Simulation summary

formula, space group, method, result
magnesium tantalum carbide MgTa₂C, P6₃/mmc, revTPSS, unit cell volume (Z = 2) 124.1 Å³
Ag2ZnCoS3, Pm, r2SCAN+rVV10, unit cell volume 1351 Å³; number of formula units Z 11; volume per atom 17.54 Å³
calcium vanadium oxide Ca₃VO₄, Cmmm, r2SCAN+U, unit cell volume (16 atoms) 202.9 Å³; volume per atom 12.68 Å³
Ir-Rh compound IrRh₇, Fm-3m, r2SCAN+SOC, unit cell volume (32 atoms) 441.3 Å³